DFT results

Within r²SCAN, MgHfN2 (I4_1/amd) is found to have a conventional cell volume of 178.4 Å³ and a number of formula units Z of 4. Within GGA-PBEsol, CdAs2 (I4122) is found to have a conventional cell volume of 295.9 Å³ and a number of formula units Z of 4. Y6SiSe3S2 (C2/m) was studied in GGA-PBEsol, where its conventional cell volume (Z = 2) equals 536.0 Å³. ZrVSe2Te2 (P3m1) was studied in LDA, where its conventional cell volume equals 137.6 Å³, its number of atoms in the cell equals 6 and its volume per atom equals 22.93 Å³. K2PtC2 (P-3m1) was studied in rMS-RPBEl, where its conventional cell volume equals 128.9 Å³, its number of atoms in the cell equals 5 and its volume per atom equals 25.77 Å³. Ag3Ni(PO4)2 (C2/m) was studied in r2SCAN+U, where its conventional cell volume (28 atoms) equals 327.0 Å³. Within r2SCAN+rVV10, Na2UO4 (sodium monouranate) (P4/mmm) is found to have a conventional cell volume of 236.7 Å³, a number of formula units Z of 2 and a volume per atom of 16.91 Å³. RbUTeSe (R-3m) was studied in GGA-PBE, where its conventional cell volume (hexagonal axes, 24 atoms) equals 832.1 Å³. Within GGA-PBEsol, Nb2Ru2CN (Imm2) is found to have a conventional cell volume (Z = 2) of 147.2 Å³ and a volume per atom of 12.27 Å³. Within GGA-PBEsol, Ta2ZrMoC2 (P3m1) is found to have a conventional cell volume of 83.12 Å³ and a number of formula units Z of 1. Within r²SCAN, ZrScAg6 (P-6m2) is found to have a conventional cell volume (Z = 1) of 148.0 Å³ and a volume per atom of 18.49 Å³. Within r²SCAN, Ca9In2O12 (Cmcm) is found to have a conventional cell volume of 1239 Å³ and a number of atoms in the cell of 92.